DFT results

Formula  Symmetry  Theory  Remark  Result  observed
Y₂Fe₃RhGe₄  P4̄m2, No. 115  DFT (r2SCAN)  -  density ρ 7.21 g/cm3; energy above the lowest-energy combination of other phases 39 meV/atom; atomisation energy per atom 4.88 eV atom⁻¹; Fermi-level density of states 0.49 per eV per atom  -
Au2HgSnS3Te  Cm  DFT (r2SCAN)  -  density ρ 7.189 g/cm3; mean nearest-neighbour distance 2.437 angstrom; lattice parameter a 8.801 angstrom; unit-cell edge length b 8.114 angstrom; lattice constant c 7.403 angstrom; cell angle beta (conventional cell) 125.0 degrees  -
Mn₁₅WO₃₂  Fmmm, No. 69  r2SCAN+U  -  density ρ 5.52 g/cm3; energy above the lowest-energy combination of other phases 18 meV/atom; Fermi-level density of states 0.09 per eV per atom  -
Ag₂TiGeO₅  Cmc2₁, No. 36  DFT (r2SCAN)  -  density ρ 6.15 g/cm3  -
FeScGeSe₅  P2₁/m, No. 11  r2SCAN+rVV10  -  density ρ 4.65 g/cm3; energy above the lowest-energy combination of other phases 55 meV/atom; atomisation energy per atom 4.13 eV atom⁻¹  -
In3Ga2Bi  Pn-3m  DFT (r2SCAN)  elastically unstable  density ρ 7.09 g/cm3  -
Sc₄AlN₅  Cmc2₁, No. 36  DFT (r2SCAN)  -  density ρ 4.15 g/cm3; energy above the lowest-energy combination of other phases 45 meV/atom; atomisation energy per atom 6.39 eV atom⁻¹  -
amorphous Si₀.₅₃Al₀.₄₇O₁.₀₉₄N₀.₄₄₇  -  r2SCAN+rVV10  a learned potential made the glass  density ρ 2.911 g/cm3; E 143.968 GPa; avg. CN of cations 4.157; avg. bond length 1.754 angstrom; formation energy per atom -2.452 eV atom⁻¹  -
CaNi  P6₃/mmc, No. 194  r2SCAN+rVV10  -  density ρ 3.37 g/cm3; energy above the lowest-energy combination of other phases 7 meV/atom; atomisation energy per atom 3.65 eV atom⁻¹; Fermi-level density of states 0.67 per eV per atom  -
amorphous 67TiO₂·23HfO₂·10SiO₂  -  r2SCAN+rVV10  a learned potential made the glass  density ρ 5.114 g/cm3; E 123.934 GPa; avg. CN of cations 5.655; avg. bond length 1.961 angstrom; formation energy per atom -3.351 eV atom⁻¹  -
amorphous Ga₁₉Ge₄₄Te₃₇  -  r2SCAN+rVV10  a learned potential made the glass  density ρ 5.380 g/cm3; E 44.2 GPa; mean coordination 3.44; avg. bond length 2.596 angstrom; formation energy per atom -0.0291 eV atom⁻¹  -
amorphous Ge₁₈Te₂₂Se₄₉S₁₁  -  r2SCAN+rVV10  a learned potential made the glass  density ρ 4.404 g/cm3; E 14.807 GPa; mean coordination 2.387; avg. bond length 2.429 angstrom; formation energy per atom -0.081 eV atom⁻¹  -
La₆As₅Se  C2/m, No. 12  DFT (PBEsol)  -  density ρ 6.29 g/cm3; energy above the lowest-energy combination of other phases -6 meV/atom; Fermi-level density of states 0.22 per eV per atom  -
CaB₂C₁₄  Cmm2, No. 35  DFT (r2SCAN)  -  density ρ 1.99 g/cm3; atomisation energy per atom 7.21 eV atom⁻¹  -
Ba₂Mn₂NiZn₄Ge₃As₂  I4/mmm, No. 139  DFT (r2SCAN)  -  density ρ 6.24 g/cm3; atomisation energy per atom 3.21 eV atom⁻¹; Fermi-level density of states 0.227 per eV per atom  -
TaNb  Pm3̄m, No. 221  DFT (r2SCAN)  -  density ρ 12.61 g/cm3; energy above the lowest-energy combination of other phases 11 meV/atom; atomisation energy per atom 7.15 eV atom⁻¹; Fermi-level density of states 1.32 per eV per atom  -
ZnIn₂TeSe₃  P2/m, No. 10  r2SCAN+rVV10  -  density ρ 5.60 g/cm3; energy above the lowest-energy combination of other phases 28 meV/atom; atomisation energy per atom 3.16 eV atom⁻¹  -
ZrW₂Se₈  P3̄m1, No. 164  r2SCAN+D3(BJ)  -  density ρ 5.694 g/cm3; mean nearest-neighbour distance 2.328 angstrom; lattice parameter a 7.575 angstrom; lattice constant c 6.401 angstrom; average W-site bond length (4 nearest neighbors) 2.308 angstrom  -
Zr₄BN  P4₁22, No. 91  DFT (r2SCAN)  -  density ρ 6.13 g/cm3; energy above the lowest-energy combination of other phases 43 meV/atom; atomisation energy per atom 6.54 eV atom⁻¹; Fermi-level density of states 0.32 per eV per atom  -
Ba₃RuP₃  P1̄, No. 2  DFT (r2SCAN)  -  density ρ 5.03 g/cm3; energy above the lowest-energy combination of other phases 102 meV/atom; atomisation energy per atom 4.32 eV atom⁻¹; Fermi-level density of states 0.13 per eV per atom  -
Cu₆Te₃S  R3c, No. 161  r2SCAN+rVV10  -  density ρ 7.13 g/cm3; energy above the lowest-energy combination of other phases 57 meV/atom; atomisation energy per atom 3.60 eV atom⁻¹; Fermi-level density of states 0.32 per eV per atom  -
Be₂AlGe₂N₅  P2₁, No. 4  DFT (r2SCAN)  -  density ρ 4.58 g/cm3; energy above the lowest-energy combination of other phases 11 meV/atom  -
MgHgSe₂  Pmn2₁, No. 31  r2SCAN+rVV10  -  density ρ 5.79 g/cm3; energy above the lowest-energy combination of other phases 35 meV/atom; atomisation energy per atom 2.82 eV atom⁻¹  -
LiB₃C₃N₂  Pnma, No. 62  SCAN  -  density ρ 2.10 g/cm3  -
corundum-type gallium sesquioxide  -  DFT (r2SCAN)  -  density ρ 6.46 g/cm3; energy above the lowest-energy combination of other phases 18 meV/atom; atomisation energy per atom 4.91 eV atom⁻¹  density = 6.4762 g/cm³ (α (corundum type), 297 K, X-ray density); Ga2O3 (C2/m): cohesive energy = 4.94 eV per atom (heats of formation)
La₂Rh₄BiAs₃  P4̄m2, No. 115  DFT (r2SCAN)  -  density ρ 9.45 g/cm3  -
Ca3Bi2O  Cmcm  hybrid DFT (HSE06)  -  density ρ 5.70 g/cm3  -
Zr₂Nb₂CO₃  Cmmm, No. 65  DFT (r2SCAN)  -  density ρ 7.564 g/cm3; mean nearest-neighbour distance 2.209 angstrom; lattice parameter a 6.090 angstrom; unit-cell edge length b 9.000 angstrom; lattice constant c 3.431 angstrom; average O-site bond length (6 nearest neighbors) 2.300 angstrom  -
CaIn₂Te₄  P4/nbm, No. 125  DFT (r2SCAN)  -  density ρ 5.34 g/cm3; energy above the lowest-energy combination of other phases 46 meV/atom; atomisation energy per atom 3.11 eV atom⁻¹  -
BaNi₂Ge  Pmmn, No. 59  DFT (r2SCAN)  -  density ρ 6.63 g/cm3; energy above the lowest-energy combination of other phases 19 meV/atom; atomisation energy per atom 4.20 eV atom⁻¹; Fermi-level density of states 0.45 per eV per atom  -
amorphous Cu64P23Ti13  -  DFT (r2SCAN)  a learned potential made the glass; the alloy has partly unmixed  density ρ 6.89 g/cm3  -
NbZn  P4/mmm, No. 123  DFT (r2SCAN)  -  density ρ 8.28 g/cm3; atomisation energy per atom 4.07 eV atom⁻¹; Fermi-level density of states 0.431 per eV per atom  -